Formula, Space group, Functional, Result, experiment
NpRb₃Se₆V₂, "C2/m, no. 12", r2SCAN+rVV10, energy above the convex hull 34 meV/atom; cohesive energy of the solid 4.16 eV/atom; total density of states (TDOS) at EF 0.58 per eV per atom; band value of the electronic specific heat coefficient 16.6 mJ/(mol K²); crystallographic density Dx 5.51 g/cm3; spin-orbit-corrected formation energy per atom -1.362 eV/atom, -
Mg₄RhSn₂, "Cmmm, no. 65", r2SCAN, energy above the convex hull 112 meV/atom; cohesive energy of the solid 2.96 eV/atom; total density of states (TDOS) at EF 0.28 per eV per atom; band value of the electronic specific heat coefficient 4.55 mJ/(mol K²); crystallographic density Dx 4.94 g/cm3; spin-orbit-corrected formation energy per atom -0.273 eV/atom, -
Ag₃Al, "I4/mmm, no. 139", r2SCAN, energy above the convex hull 36 meV/atom; cohesive energy of the solid 3.08 eV/atom; total density of states (TDOS) at EF 0.30 per eV per atom; band value of the electronic specific heat coefficient 2.84 mJ/(mol K²); crystallographic density Dx 8.75 g/cm3, "Ag3Al (Mn type (cP20), P4332): density = 8.7 g/cm³"
Ir₇Zn, "Fm3̄m, no. 225", r2SCAN, energy above the convex hull 16 meV/atom; cohesive energy of the solid 6.46 eV/atom; total density of states (TDOS) at EF 0.75 per eV per atom; band value of the electronic specific heat coefficient 14.24 mJ/(mol K²); crystallographic density Dx 20.74 g/cm3; spin-orbit-corrected formation energy per atom -0.055 eV/atom, -